First-principles data

half-Heusler LiZnAs [F-43m], +2% uniaxial strain along [110]
functional: r2SCAN
strain energy E_s: 2.497 meV/atom
longitudinal stress in uniaxial tension (+) or compression (−): 2.329 GPa

L21 NbFe2Al, -1% biaxial strain in the (110) plane
functional: PBEsol
strain energy E_s: 3.965 meV/atom
mean in-plane normal stress in the tension-positive convention: -4.791 GPa

Be2SnSiAs4 [I-4], +1.6% biaxial strain in the (110) plane, other dimensions held
functional: PET-OMat-S (machine-learned potential)
strain energy E_s: 5.475 meV/atom
mean in-plane normal stress in the tension-positive convention: 2.489 GPa

Sr3CaO4 [Pm-3m], +1% uniaxial strain along [001]
functional: mBEEF
strain energy E_s: 0.354 meV/atom
longitudinal stress in uniaxial tension (+) or compression (−): 1.527 GPa

Co2FeSi [Fm-3m], +3.6% shear strain between [001] and [110]
functional: MACE-MPA-0 (machine-learned potential)
strain energy E_s: 6.807 meV/atom
shear stress τ: 5.478 GPa

MnP-type vanadium(II) sulfide, +0.75% shear strain between [001] and [100]
functional: PET-OMAD-S (machine-learned potential)
strain energy E_s: 0.351 meV/atom
shear stress τ: 1.146 GPa

La2Pt2Pd4B [I4/mmm], +2% biaxial strain in the (001) plane, other dimensions held
functional: PET-MAD-S 1.6 (machine-learned potential)
strain energy E_s: 12.15 meV/atom
mean in-plane normal stress in the tension-positive convention: 5.285 GPa

CdHgSSe [P3m1], -2.4% biaxial strain in the (0001) plane
functional: AM05
strain energy E_s: 9.067 meV/atom
mean in-plane normal stress in the tension-positive convention: -2.154 GPa

W3Mo2 [Fmmm], -1.5% uniaxial strain along [001]
functional: r2SCAN
remark: doubtful
strain energy E_s: 4.145 meV/atom

PuGa [I4/mmm], +2.25% uniaxial strain along [110], other dimensions held
functional: SevenNet-0 (machine-learned potential)
remark: doubtful
strain energy E_s: 3.700 meV/atom
longitudinal stress in uniaxial tension (+) or compression (−): 2.243 GPa

SrAg6F8 [R-3], -3% uniaxial strain along [1-100]
functional: PET-MAD-S 1.6 (machine-learned potential)
strain energy E_s: 0.763 meV/atom
longitudinal stress in uniaxial tension (+) or compression (−): -0.460 GPa

Ag2SnSiTe4 [P1], +3% uniaxial strain along [010]
functional: PBEsol
strain energy E_s: 1.376 meV/atom
longitudinal stress in uniaxial tension (+) or compression (−): 0.457 GPa

Ta3Nb2Rh [P4/mmm], +1.5% biaxial strain in the (001) plane
functional: MACE-MPA-0 (machine-learned potential)
strain energy E_s: 8.609 meV/atom
mean in-plane normal stress in the tension-positive convention: 5.110 GPa

AgInGeSe4 [I-4], +1.5% uniaxial strain along [001], other dimensions held
functional: PBEsol
strain energy E_s: 0.839 meV/atom
longitudinal stress in uniaxial tension (+) or compression (−): 0.698 GPa

InGaS3 [Cmc21], +1% uniaxial strain along [001], other dimensions held
functional: PET-OMAD-S+D3(BJ) (machine-learned potential)
strain energy E_s: 0.808 meV/atom
longitudinal stress in uniaxial tension (+) or compression (−): 1.206 GPa

Al5P2AsSb2 [R3m], -3% biaxial strain in the (0001) plane, other dimensions held
functional: PBEsol
strain energy E_s: 23.59 meV/atom
mean in-plane normal stress in the tension-positive convention: -5.420 GPa